HSE06+SOC run on ordered Sr0.5Ca0.5S (R-3m), holes finished: thermoelectric power at 900 K and a carrier density of 1e+18 cm⁻³ = 711 μV/K, thermoelectric power at 900 K and a carrier density of 1e+19 cm⁻³ = 513 μV/K, thermoelectric power at 900 K and a carrier density of 1e+20 cm⁻³ = 320 μV/K, thermoelectric power at 900 K and a carrier density of 1e+21 cm⁻³ = 151 μV/K
r2SCAN+rVV10 run on Ba12Pt5As (C2/m) finished: N(EF) = 0.68 per eV per atom
r2SCAN+rVV10 shifted to the HSE06 gap run on Rb2BeSiSe4 (Fddd) finished: optical absorption edge at 1 μm⁻¹ (direct transitions only) = 3.72 eV, calculated offset of the absorption onset above the band gap = 0.44 eV, optical absorption edge at 10 μm⁻¹ (direct transitions only) = 4.54 eV, direct absorption coefficient at 589 nm = 0.00 per μm, ideal solar cell efficiency for a 0.5 μm thick absorber with direct absorption only = 0.5 %
r²SCAN run on YPd2Si2 (I4/mmm) finished: Y root mean square displacement (1D RMSD) at 0 K = 0.039 Å, Pd root mean square displacement (1D RMSD) at 0 K = 0.037 Å, Si root mean square displacement (1D RMSD) at 0 K = 0.048 Å
r2SCAN+U run on Ba6ZnMn2Cl6F12 (P-3) finished: E_above_hull = 0.0 meV/atom, crystal density = 4.63 g/cm³
r²SCAN run on VCrAl (P3m1) finished: Im ε_inter at ħω = 0.5 eV = 57, Im ε_inter at ħω = 0.75 eV = 51, Im ε_inter at ħω = 1 eV = 37, Im ε_inter at ħω = 1.25 eV = 17, Im ε_inter at ħω = 1.5 eV = 17, Im ε_inter at ħω = 2 eV = 21
r2SCAN+U run on LiFeMoO4Cl (P2_1/m) finished: electron band mass = 3.70 m0
r²SCAN run on KZn11 (I41/amd) finished: crystal density = 6.53 g/cm³, energy relative to competing phases = 36 meV/atom, E_coh per atom = 1.48 eV/atom, total DOS at the Fermi energy = 0.21 per eV per atom
r2SCAN+rVV10 run on NaLiAg2Cl6 (C2/c) finished: EFG Vzz (Na) = -0.35 ×10²¹ V/m², quadrupole asymmetry parameter for sodium = 0.18, modulus of the sodium nuclear quadrupole coupling e²Qq/h = 0.886 MHz, highest NQR transition frequency for Na = 0.445 MHz, EFG Vzz (Li) = -0.08 ×10²¹ V/m², quadrupole asymmetry parameter for lithium = 0.34
PET-MAD-S 1.6 (machine-learned potential) run on ordered Ga0.5Al0.5N (P4/mmm), under biaxial strain of -1% in the (100) plane finished: E_strain = 3.603 meV/atom, mean in-plane normal stress in the tension-positive convention = -6.587 GPa
r2SCAN+rVV10 run on La6Sb3As2Te (C2/m) finished: second-order elastic constant C46 = -9.8 GPa
HSE run on Cs2Pb2Po(CO3)F2 (P3m1) finished: calculated energy band gap = 1.59 eV
r2SCAN+U run on Na3LiNiSeO6 (C2) finished: mh* (∥ a) = 6.1 m0, effective mass of holes in the b direction = 6.4 m0, out-of-plane hole effective mass (⊥ ab) = 24 m0
r2SCAN+SOC run on ordered RbI0.8Br0.2 (I4/mmm) finished: magnitude of the valence-band spin splitting = 0.00 meV, valence-band spin-splitting coefficient α = 0.00 eV Å, energy separation of the spin-split conduction bands = 0.00 meV, coefficient α of the linear-in-k spin splitting in the conduction band = 0.00 eV Å
r²SCAN run on Mn2Ni4GaAl(100) (P4/mmm), outermost layer MnNi2Ga, subsurface MnNi2Al finished: WF = 4.60 eV
r2SCAN+rVV10 run on Ti4Al3 (P6/mmm) finished: calculated energy band gap = 0.00 eV